Q: What does r²SCAN give for NbHfC$_2$ [P4/mmm, No. 123]?
A: The conventional cell volume is 47.17 Å³ and the number of formula units Z is 1.

Task: estimate the HSE06 result for Cs$_2$SiCl$_5$I [I4mm, No. 107].
Answer: unit cell volume (18 atoms) 617.2 Å³

Task: estimate the PBE result for bunsenite (NiO) (remark: not the ground state; doubtful).
Answer: unit cell volume (Z = 4) 74.78 Å³

Q: What does r2SCAN+D3(BJ) give for Zn3ScAlS6 [R3m]?
A: The cell volume V (hexagonal axes) is 656.0 Å³ and the number of atoms in the cell is 33.

Task: estimate the rMS-RPBEl result for Mg$_2$BaS$_3$ [Immm, No. 71].
Answer: unit cell volume 285.9 Å³ and number of formula units Z 2

Q: What does optB88-vdW give for Cd$_3$S$_2$Se [C2/m, No. 12]?
A: The volume of the conventional unit cell (Z = 4) is 529.3 Å³.

Q: What does r2SCAN+rVV10 give for Ba2AcAu3Si3 [Amm2]?
A: The unit cell volume is 470.2 Å³ and the number of formula units Z is 2.

Q: What does PBEsol give for PtCo$_6$Fe [P4/mmm, No. 123]?
A: The unit cell volume (8 atoms) is 90.16 Å³ and the volume per atom is 11.27 Å³.

Task: estimate the PBE result for RuSi$_2$BP$_5$ [P1, No. 1].
Answer: cell volume V (Z = 1) 138.8 Å³

Task: estimate the PBEsol result for CuCoSi$_2$ [Pmn2$_1$, No. 31].
Answer: unit-cell volume (8 atoms) 96.95 Å³

Task: estimate the r2SCAN+U result for NpZnF$_6$ [Fm-3m, No. 225].
Answer: volume of the conventional unit cell (32 atoms) 587.2 Å³

Task: estimate the r²SCAN result for Al$_2$MgSr$_2$ [Immm, No. 71].
Answer: unit cell volume (10 atoms) 303.1 Å³

Q: What does r²SCAN give for KH$_3$FPO$_4$ [P2$_1$/c, No. 14]?
A: The unit cell volume (Z = 4) is 470.8 Å³.

Task: estimate the PBE result for rocksalt SnSe.
Answer: cell volume (8 atoms) 221.0 Å³ and volume per atom 27.62 Å³

Q: What does PET-OMat-S (machine-learned potential) give for Ag$_4$Cd$_3$Sc [Im-3m, No. 229]?
A: The unit cell volume (Z = 2) is 317.5 Å³.

Task: estimate the PBEsol result for Ag$_3$CuBa$_2$O$_4$ [C2/m, No. 12].
Answer: unit-cell volume 352.7 Å³ and number of atoms in the cell 20

Q: What does PBE give for SnCoAu$_2$ [P-6m2, No. 187] (remark: not the ground state)?
A: The unit cell volume is 81.43 Å³, the number of atoms in the cell is 4 and the volume per atom is 20.36 Å³.

Q: What does r²SCAN give for ZnNa$_2$SiS$_4$ [C2, No. 5]?
A: The unit-cell volume (Z = 2) is 345.6 Å³.

Q: What does r2SCAN+rVV10 give for C$_9$H$_8$N$_4$ [P4$_2$/n, No. 86]?
A: The cell volume V (Z = 2) is 445.2 Å³.

Task: estimate the PBE result for GaSb.
Answer: unit cell volume (8 atoms) 240.0 Å³ and volume per atom 30.00 Å³

Q: What does PET-OMat-S (machine-learned potential) give for BiY$_2$O$_2$ [I4/mmm, No. 139]?
A: The volume of the unit cell (10 atoms) is 205.5 Å³.

Task: estimate the r²SCAN result for U$_3$N$_5$ [P6$_3$/mmc, No. 194].
Answer: conventional cell volume 213.3 Å³ and number of atoms in the cell 16

Q: What does HSE06 give for TaCu [P4/nmm]?
A: The cell volume V (Z = 2) is 60.72 Å³ and the volume per atom is 15.18 Å³.

Task: estimate the HSE06 result for Co$_2$HfB$_2$ [I4/mmm, No. 139].
Answer: unit-cell volume (10 atoms) 99.58 Å³ and volume per atom 9.958 Å³

Task: estimate the PBE+U result for RhEuP [P2$_1$3, No. 198].
Answer: cell volume V (Z = 4) 252.4 Å³

Q: What does r2SCAN+D3(BJ) give for LaInO3 [R-3c]?
A: The volume of the conventional unit cell (hexagonal axes) is 418.5 Å³, the number of formula units Z is 6 and the volume per atom is 13.95 Å³.

Task: estimate the r²SCAN result for Zr3Ru3As2P [P-62m].
Answer: unit cell volume (Z = 1) 143.9 Å³

Q: What does PET-OMat-S (machine-learned potential) give for LiSrP [P-6m2, No. 187]?
A: The cell volume is 67.79 Å³ and the number of formula units Z is 1.

Q: What does rev-vdW-DF2 give for Sr$_2$TeS [P4/mmm, No. 123]?
A: The unit cell volume is 130.9 Å³ and the number of formula units Z is 1.

Task: estimate the PET-MAD-S 1.6 (machine-learned potential) result for RhMg$_2$Ca [Pnma, No. 62].
Answer: cell volume 346.6 Å³ and number of atoms in the cell 16

Task: estimate the r²SCAN result for TaInBaO$_5$ [C2/c, No. 15].
Answer: unit cell volume (Z = 4) 501.4 Å³

Task: estimate the r²SCAN result for BeCa$_2$As$_2$ [Ibam, No. 72].
Answer: cell volume (20 atoms) 436.0 Å³